Cd5S3SeTe (Imm2) | DFT (LDA) | unit cell volume: 533.8 Å³ | number of formula units Z: 2
Hg2Zn3Te5 (I-4m2) | Stillinger-Weber (force field) | unit cell volume: 608.2 Å³ | number of formula units Z: 2
CsKAuP (P21/m) | DFT (PBEsol) | unit cell volume: 243.6 Å³ | number of atoms in the cell: 8
EuAuSb (P63/mmc) | LAK | unit cell volume (Z = 2): 171.0 Å³ | volume per atom: 28.50 Å³
Sr2PtIn3Ga4 (P-4m2) | hybrid DFT (HSE06) | unit cell volume: 235.9 Å³ | number of atoms in the cell: 10
Tl3SbAs2Te6 (C2/m) | DFT (PBEsol) (remark: doubtful: it relaxed to a cell whose proportions differ from the given one's by over 8%) | unit cell volume (Z = 2): 730.4 Å³
Ta3Si (I-4) | SevenNet-0 (machine-learned potential) | unit cell volume (32 atoms): 544.5 Å³
TiAu2 (I4/mmm) | SevenNet-0 (machine-learned potential) | unit cell volume (Z = 2): 104.0 Å³
Mn2Rh2S5 (C2/c) | r2SCAN+rVV10 | unit cell volume (Z = 16): 2559 Å³
Co5NiAl6 (Immm) | DFT (PBEsol) | unit cell volume (Z = 2): 272.2 Å³
Ca2NiRhN2 (Pmmm) | DFT (r2SCAN) | unit cell volume (Z = 1): 92.70 Å³
CuGeAsS (Pca21) | hybrid DFT (HSE06) | unit cell volume: 325.8 Å³ | number of formula units Z: 4 | volume per atom: 20.36 Å³
bcc Rb | PET-OMat-S (machine-learned potential) | unit cell volume: 180.5 Å³ | number of atoms in the cell: 2
MgYRh2Ga2 (P-3m1) | DFT (r2SCAN) | unit cell volume: 105.4 Å³ | number of atoms in the cell: 6 | volume per atom: 17.57 Å³
CeMnSbO (P4/nmm) | DFT (r2SCAN) | unit cell volume: 168.4 Å³ | number of formula units Z: 2
MgIn2GeN4 (Pm) | DFT (PBEsol) | unit cell volume (Z = 1): 109.4 Å³